formula, space group, case, method, result
C15H15N3O2, "P-1, No. 2", -, HISS, calculated smallest direct gap 2.322 eV; hole effective mass mh* harmonically averaged over directions 2.469 m_e
Cs2RbKH4, P4/mmm, -, rev-vdW-DF2, highest Gamma-point phonon wavenumber of the calculated cell 708.8 cm⁻¹
V5Co, "Cmmm, No. 65", -, r²SCAN, E_f -0.08 eV atom⁻¹
dicobalt arsenide, "P-62m, No. 189", -, r²SCAN, "volume dependence of the magnetic moment, ∂ln m/∂ln V 1.65; modulus of hydrostatic compression 164 GPa"
C10H9ClO2, "P-1, No. 2", -, r2SCAN+rVV10, E_above_hull 189 meV/atom; crystal binding energy relative to isolated atoms 5.02 eV atom⁻¹; density 1.53 g/cm3
K2UBr5, "Pnma, No. 62", -, r2SCAN+U, elastic tensor component C44 13.4 GPa; elastic tensor component C55 7.9 GPa; elastic tensor component C66 10.8 GPa
SnHgS2, "R3m, No. 160", -, r²SCAN, V/N 26.6 Å^3/atom
SrCa(CO3)2, Pmc21, -, r²SCAN, elastic tensor component C11 139 GPa; elastic tensor component C12 26.7 GPa; elastic tensor component C13 66.4 GPa; elastic tensor component C22 154 GPa; elastic tensor component C23 53.1 GPa; elastic tensor component C33 104 GPa
MgInGa4S8, "F-43m, No. 216", "-3% strain along the [111] axis, no transverse cell relaxation", PBEsol, minimum optical phonon frequency ω_min at the Γ point (imaginary modes negative) 63.40 cm⁻¹
Pb4CdS2Te3, "Cm, No. 8", at p = 1 GPa, PET-MAD-S 1.6 (machine-learned potential), V/N 29.9 Å^3/atom
strontium metatantalate, "P-31m, No. 162", conduction-band electrons, HSE06 + spin-orbit coupling, "Seebeck coefficient (1e+18 cm⁻³ doping, 600 K) -790 μV/K; Seebeck coefficient (1e+19 cm⁻³ doping, 600 K) -592 μV/K; Seebeck coefficient (1e+20 cm⁻³ doping, 600 K) -395 μV/K; Seebeck coefficient (1e+21 cm⁻³ doping, 600 K) -209 μV/K"
OsTc3N2, P-6m2, -, r²SCAN, net spin moment 0.00 μB per atom
Fe3Ir8(1 0 0) surface, "C2/m, No. 12", 8.1 Å thin film, r²SCAN, DOS within ~0.2 eV of EF 0.937 states/eV per atom; spin polarization around the Fermi energy 3.25 %; largest local magnetic moment (spin contribution) 3.190 μB
YNbN2, "Pnma, No. 62", -, r²SCAN, E_f -1.61 eV atom⁻¹
1L-SnS in contact with Cu (111), -, -, r2SCAN+rVV10, unrelaxed work of adhesion 1.025 J/m^2; interfacial spacing 2.512 Å; WF of the contact 4.986 eV; vacuum level (VL) shift due to the added sheet -0.868 eV
Ti4Fe16AlSi11, "I4/mmm, No. 139", -, r²SCAN, net spin moment 0.00 μB per atom